First-principles data

Crystal & Symmetry & Functional & Result \\
\hline
orthorhombic CaZrO3 & Pnma & rVV10 & volume of the conventional unit cell (Z = 4) 264.2 Å³; volume per atom 13.21 Å³ \\
CdMn$_3$Se$_4$ & Pmma, orthorhombic & HSE06 hybrid DFT & volume of the conventional unit cell 337.1 Å³; number of formula units Z 2; volume per atom 21.07 Å³ \\
InAlSn4N2 & P-6m2 & r2SCAN meta-GGA & volume of the conventional unit cell (8 atoms) 163.0 Å³ \\
Bi$_2$SnTe$_4$ & I$\bar{4}$m2, tetragonal & GFN1-xTB (tight binding) & volume of the conventional unit cell 424.3 Å³; number of atoms in the cell 14 \\
Cl$_2$Cr & P2$_1$, monoclinic & rVV10 & volume of the conventional unit cell (Z = 2) 136.3 Å³; volume per atom 22.72 Å³ \\
α-quartz GeO2 & P3221 & r2SCAN meta-GGA & volume of the conventional unit cell (9 atoms) 122.5 Å³ \\
PbGe2S3 & P-3m1 & DFT (PBE) & volume of the conventional unit cell (Z = 1) 133.6 Å³ \\
zinc-blende GaP & F-43m & r²SCAN+D4 & volume of the conventional unit cell 160.2 Å³; number of formula units Z 4; volume per atom 20.02 Å³ \\